AlSb (F-43m), Be on Al's site
functional: HSE06
acceptor ionization energy (0/-): 0.06 eV
(0/-) defect level below the bottom of the conduction band: 1.71 eV

TlCuSc2S4 (Cmcm)
functional: HSE06
computed VBM–CBM gap: 1.27 eV

As2SO6 (P21212)
functional: HSE06+D3
computed VBM–CBM gap: 5.86 eV

Ca4Pd2Au3 (P-3m1)
functional: r2SCAN
electric field gradient Vzz at Pd: -7.21 ×10²¹ V/m²
(Vxx − Vyy)/Vzz at the Pd site: 0.00
magnitude of the Pd quadrupole coupling constant: 115 MHz
highest NQR transition frequency for Pd: 34.5 MHz

RbScGeS3 (P21/m)
functional: r²SCAN+rVV10
electric field gradient Vzz at Rb: -5.28 ×10²¹ V/m²
(Vxx − Vyy)/Vzz at the Rb site: 0.51
magnitude of the Rb quadrupole coupling constant: 17.0 MHz
highest NQR transition frequency for Rb: 8.88 MHz
electric field gradient Vzz at Sc: 0.24 ×10²¹ V/m²
(Vxx − Vyy)/Vzz at the Sc site: 0.92

zinc aluminate spinel, Al on the Zn site (Al_Zn)
functional: r²SCAN with HSE06 band edges
(+/0) defect level above the top of the valence band: 5.92 eV
donor ionization energy (+/0): 0.07 eV

YAlO3 (Pnma)
functional: r2SCAN
phononic thermal conductivity κph parallel to the crystallographic a axis at 600 K from the BTE at the r2SCAN level: 4.97 W/(m·K)
lattice thermal conductivity along the b axis at 600 K (BTE, r2SCAN): 6.08 W/(m·K)
c-axis lattice thermal conductivity at 600 K from the Boltzmann transport equation with r2SCAN: 5.81 W/(m·K)
phonon MFP at 50% of cumulative κL at 600 K from the Boltzmann transport equation with r2SCAN: 27.0 nm
average lattice thermal conductivity κL at 600 K without isotope scattering (Boltzmann transport equation, r2SCAN): 5.63 W/(m·K)
τ_4ph⁻¹/τ_tot⁻¹ for heat-carrying modes (r2SCAN-BTE, T = 600 K): 6.6 %

tungsten diselenide monolayer supported on zirconium (0001)
functional: r²SCAN+rVV10
unrelaxed work of adhesion: 1.98 J m-2
vertical distance between the monolayer and the surface: 2.04 Å
contact work function: 4.32 eV
change in E_vac after adding the 2D layer: -0.285 eV